Calculated properties

r2SCAN meta-GGA gives MnZn₄OS₄ (space group #8) an average second-order on-site IFC of Zn atoms of 116 N/m, an average second-order on-site IFC of Mn atoms of 128 N/m, an average second-order on-site IFC of O atoms of 149 N/m and an average second-order on-site IFC of S atoms of 156 N/m.

r2SCAN+rVV10 gives TmCsSiS₄ (space group #19) a C44 of 12.0 GPa, a C55 of 6.5 GPa and a C66 of 17.9 GPa.

r2SCAN+rVV10 gives TiRbCsTe₃ (space group #12) an average volume of cesium atoms by Bader partitioning of 42.1 Å3, an average volume of rubidium atoms by Bader partitioning of 30.8 Å3, an average volume of titanium atoms by Bader partitioning of 12.7 Å3 and an average volume of tellurium atoms by Bader partitioning of 57.4 Å3.

HSE06 hybrid DFT predicts that Sn₃Sc₅As (space group #193) has a maximum absolute local magnetic moment on Sc (atomic-sphere integration) of 0.24 Bohr magnetons.

r2SCAN+U predicts that the (0001) V₂GdK₂RbO₈ surface (space group #164) has an E_surf of 0.4 J/m2.

DFT (PBEsol) predicts that AlIn₃P₃As (space group #25) has a Hill-averaged shear modulus GH of 33.67 GPa, an E_VRH of 86.75 GPa, a Voigt-Reuss-Hill Poisson ratio ν_VRH of 0.288, a HV (empirical estimate) of 5.084 GPa and a vL (polycrystal) of 4.997 km s⁻¹.

r2SCAN+U predicts that NiMgBaF₆ (space group #163) has a modulus of rigidity of 25.6 GPa, a Young's modulus of elasticity of 68.4 GPa, a Poisson's ratio of 0.34, a crystallographic density Dx of 4.10 g/cc, a K of 68.9 GPa and a universal anisotropy of 1.3.

r2SCAN with hybrid band edges predicts that amorphous Hf0.6La0.4O1.8 on 4H-SiC (remark: a learned potential made the glass) has a valence-edge offset (barrier for holes from 4H-SiC into Hf₀.₆La₀.₄O₁.₈) of 2.432 eV.

r2SCAN meta-GGA predicts that Au₂La₆O (space group #14) has an average Bader charge of La of 0.95 e, an average Bader charge of Au of -2.06 e and an average Bader charge of O of -1.45 e.

r2SCAN meta-GGA gives In₂Mg₂Ba (space group #139) an incompressibility of 37 GPa.

r2SCAN meta-GGA predicts that AgMg₂Sc (space group #216) has an interband contribution to ε2 at 3 eV of 10 and an interband contribution to ε2 at 5 eV of 7.7.

r2SCAN meta-GGA predicts that CaIn(BO3)2 (space group R-3) has a density of electronic states at εF of 0.27 per eV per atom.

r2SCAN with HSE06 band edges predicts that vanadium incorporated on the Zn sublattice in Zn₂Ge₂As₃P (space group #5) (in the growth that favours it most) has a formation energy in the +1 charge state with the Fermi level at the valence band maximum of 0.94 eV, a formation energy in the 0 charge state with the Fermi level at the valence band maximum of 1.69 eV, a formation energy in the -1 charge state with the Fermi level at the valence band maximum of 3.11 eV and a formation energy in the -2 charge state with the Fermi level at the valence band maximum of 4.88 eV.

r2SCAN+U predicts that FeO₅S (space group #15) has a C44 of 22.6 GPa, a C55 of 65.7 GPa, a C66 of 39.1 GPa, a C15 of 6.2 GPa, a C25 of 17.0 GPa and a C35 of -15.9 GPa.

r2SCAN meta-GGA gives Ag3P11 (space group Cm) (at 600 K) a phonon frequency at which cumulative κ_lat reaches 50% of the total of 29 cm-1 and a phonon frequency at which cumulative κ_lat reaches 90% of the total of 139 cm-1.

r2SCAN+rVV10 gives La4Sb2Te (space group I-42d) a crystallographic density Dx of 6.86 g/cc, an energy above the lowest-energy combination of other phases of 36 meV per atom, an atomization energy per atom of 4.99 eV per atom and a DOS at EF of 0.97 per eV per atom.

r2SCAN meta-GGA predicts that Zr₃GeC (space group #63) has an average imaginary part of the interband relative permittivity (800–2500 nm) of 20.

HSE06 hybrid DFT gives CdZnRb₂As₂ (space group #115) (on the lattice of Cs2ZnCdAs2) a computed bandgap of 0.5 eV.

r2SCAN meta-GGA predicts that ReFeNi2 (space group P4/mmm) (remark: the magnetic order is undecided) has a magnetic moment of 0.0 μB per atom.

HSE06 hybrid DFT gives a Cu-site vacancy (VCu) in CuP₁₀ (space group #2) (site 2i at 0.23 0.12 0.47) (remark: further charges may be stable) a donor level (0/+1) above Ev of 0.49 eV, a donor level (0/+1) below Ec of 1.19 eV, an acceptor level (-1/0) above Ev of 0.61 eV and an acceptor level (-1/0) below Ec of 1.06 eV.

r2SCAN meta-GGA predicts that Ta4Ni2C (space group Fd-3m) has a highest phonon frequency ω_max of 704 cm-1, a DOS-weighted average phonon frequency ωav of 228 cm-1, a first-moment Debye temperature of 437 K, a largest phonon band gap of 377 cm-1, a zero-point energy correction of 42.4 meV per atom and a constant-volume specific heat (Cv, 298 K) of 0.180 J/g·K.

HSE06 hybrid DFT gives Mg₃TiO₈B₂ (space group #26) a computed smallest direct gap of 4.17 eV.

r2SCAN+U+rVV10 gives MoBr₃ (space group #193) an average second-order on-site IFC of Mo atoms of 209 N/m and an average second-order on-site IFC of Br atoms of 88 N/m.

r2SCAN meta-GGA predicts that Ru₂LaCaSi₄ (space group #6) has an E_f of -0.8 eV per atom.